Be3P4Sb2 (P2_1/m) / r2SCAN+rVV10 / unit cell volume (36 atoms) 688.0 Å³
CaCs2F12Zn3 (R-3m) / r²SCAN / unit cell volume (hexagonal axes, 54 atoms) 869.4 Å³
AgBiSr (P6_3mc) / GGA-PBEsol / cell volume V (6 atoms) 168.9 Å³
Zn2GeO4 (R-3) / rev-vdW-DF2 / conventional cell volume (hexagonal axes, 126 atoms) 1707 Å³
AuCs2I6Sb (P4/mmm) / r²SCAN / cell volume 434.4 Å³ / number of atoms in the cell 10
Nb4W2Ga3C3 (C2/c) / r²SCAN / conventional cell volume (48 atoms) 671.5 Å³ / volume per atom 13.99 Å³
rock-salt CZr / AM05 / unit cell volume 101.9 Å³ / number of atoms in the cell 8
B5CuHf3Hg (P-3m1) / r²SCAN / unit cell volume 242.2 Å³ / number of atoms in the cell 20
AlGaP2 (P-4m2) / PET-MAD-S 1.6 (machine-learned potential) / conventional cell volume 81.56 Å³ / number of formula units Z 1 / volume per atom 20.39 Å³
Ir3Ti4W (I4/mmm) / r²SCAN / unit cell volume (Z = 2) 239.8 Å³
HgSSe3Zn3 (Pm) / DFT-LDA / cell volume V 183.3 Å³ / number of formula units Z 1 / volume per atom 22.92 Å³
SrMn2Bi2 (I4/mmm) / r2SCAN+rVV10 / unit cell volume (Z = 2) 277.8 Å³
BeHg7SSe7 (P3m1) / GGA-PBEsol / cell volume V (16 atoms) 430.3 Å³
Pb3Ge3S2Se4 (P-3m1) / DFT-LDA / volume of the conventional unit cell (Z = 1) 288.4 Å³
Al5GaSr4 (Amm2) / HSE / cell volume 601.7 Å³ / number of formula units Z 2 / volume per atom 30.09 Å³
InPtS4 (P-1) / r2SCAN+rVV10 / cell volume (Z = 12) 1570 Å³
Fe8SnTi3 (R3m) / r²SCAN / unit-cell volume (hexagonal axes) 489.6 Å³ / number of atoms in the cell 36 / volume per atom 13.60 Å³
CsF2Rb (P4/mmm) / SCAN+rVV10 / unit cell volume 84.39 Å³ / number of atoms in the cell 4
CuPtTi4 (Cmmm) / GGA-PBEsol (remark: doubtful: it relaxed to a cell whose proportions differ from the given one's by over 8%) / volume of the unit cell 182.5 Å³ / number of atoms in the cell 12
Co2CrZn (P4/mmm) / r²SCAN / unit-cell volume 46.40 Å³ / number of atoms in the cell 4 / volume per atom 11.60 Å³
C5H5Br5 (P2_1/c) / r2SCAN+rVV10 / volume of the unit cell 961.8 Å³ / number of formula units Z 4 / volume per atom 16.03 Å³
Mo2SeTe3 (Pm) / rVV10 / cell volume 154.5 Å³ / number of formula units Z 1
Ag2BeS2SnTe2 (C2) / BEEF-vdW / unit cell volume 428.4 Å³ / number of atoms in the cell 16
BO4V (I4_1/amd) / PET-OMAD-S (machine-learned potential) / cell volume V 189.0 Å³ / number of formula units Z 4 / volume per atom 7.877 Å³
Ag2AuRbSe2 (C2/m) / PET-OMat-S (machine-learned potential) / volume of the conventional unit cell (12 atoms) 396.0 Å³
AsMnNi (P6_3mc) / r²SCAN / cell volume (Z = 2) 84.90 Å³
Cd2Sb2Sr (P-3m1) / r²SCAN / conventional cell volume 153.9 Å³ / number of formula units Z 1 / volume per atom 30.79 Å³
AuITe2 (Pmma) / PET-OMat-S (machine-learned potential) / volume of the conventional unit cell 257.8 Å³ / number of formula units Z 2
L12 TiPd3 (Pm-3m) / r²SCAN / volume of the conventional unit cell 59.01 Å³ / number of atoms in the cell 4
AlCaSSb (R3m) / r²SCAN / unit-cell volume (hexagonal axes) 367.3 Å³ / number of atoms in the cell 12
Ba4Fe4O11 (P1) / r2SCAN+U / cell volume 794.6 Å³ / number of atoms in the cell 57
Sc3Si5 (P-62m) / r2SCAN+rVV10 / cell volume 132.7 Å³ / number of formula units Z 1